| Formula | Symmetry | System | Functional | Remark | Result | expt. |
|---|---|---|---|---|---|---|
| Dy3NiAlS7 | P63 | at 600 K | r2SCAN | - | frequency below which heat is carried in 100 nm grains (50%) 39 cm-1; frequency below which heat is carried in 100 nm grains (90%) 100 cm-1 | - |
| monoclinic GeBr2F10 | P21/c, No. 14 | - | r²SCAN+rVV10 | - | volume 14.2 Å³ per atom | - |
| NaYbCl4 | P2/c | - | r²SCAN+rVV10 | - | magnetic moment 0.00 μB per atom | - |
| trigonal YHf2N3 | P-3m1, No. 164 | ε_[0001] = -2%, uniaxial | LDA | - | density of states within about 0.2 eV of the Fermi level 0.254 states/eV per atom | - |
| L10 Ni2FeGa | I4/mmm, No. 139 | - | r2SCAN | - | magnetic moment 1.04 μB per atom | Ni2FeGa (orthorhombic martensite): saturation moment per atom = 0.792 μB (5 K) |
| orthorhombic Mg5Rh6In | Immm, No. 71 | - | r2SCAN | - | formation energy -0.51 eV per atom | - |
| orthorhombic Ni4B3 | - | 9 GPa | r2SCAN | - | longest distance from Ni to its first shell of neighbours 2.582 Å; change in volume -3.010 % | - |
| Cu6Se2S | C2/m | - | r2SCAN | - | permittivity at 633 nm (ε1) 12; permittivity at 633 nm (ε2) 11 | - |
| monoclinic CaNiSiO4·H2O | Cc, No. 9 | - | r²SCAN+U | - | energy above hull 44 meV/atom; density 3.27 g/cm³ | - |
| cubic ScAg4In | F-43m, No. 216 | - | r2SCAN | metallic, and in good metals electrons carry most of the heat | bulk over shear modulus 2.37; longitudinal sound speed 4.19 km/s; transverse sound speed 2.18 km/s; mean sound speed 2.44 km/s; Debye temperature 271 K; minimum lattice thermal conductivity 0.66 W/(m K) | - |
| monoclinic SnVF4 | C2/m, No. 12 | - | r²SCAN+U+rVV10 | - | volume 16.2 Å³ per atom | - |
| monoclinic Y6Bi5Te | C2/m, No. 12 | - | r²SCAN+rVV10 | - | field gradient Vzz (Te) -0.34 ×10²¹ V/m²; field gradient's asymmetry (Te) 0.82 | - |
| orthorhombic Cd(HF2)2 | Fddd, No. 70 | - | r2SCAN | - | formation energy -2.02 eV per atom | - |
| B2 LiHg | - | - | r²SCAN+rVV10 | - | magnetic moment 0.00 μB per atom | - |
| rhombohedral Zn2V3O8 | R-3m, No. 166 | - | r²SCAN+U | - | gap slope with pressure -3.8 meV/GPa; calculated gap slope with log volume 0.60 eV; calculated least direct gap slope with log volume 0.97 eV; log moment slope with log volume 0.37; hydrostatic bulk modulus 158 GPa | - |
| tetragonal SrCa2Pt2 | P4/mbm, No. 127 | - | r2SCAN | - | permittivity at 633 nm (ε1) -0.55; permittivity at 633 nm (ε2) 17 | - |